Computed values

tetragonal SiGe (I-4m2) by MACE-MPA-0 (machine-learned potential) -> cell volume V (4 atoms) 69.02 Å³
Mo4Cr9 (R-3m) by r²SCAN -> cell volume V (hexagonal axes) 501.2 Å³, number of formula units Z 3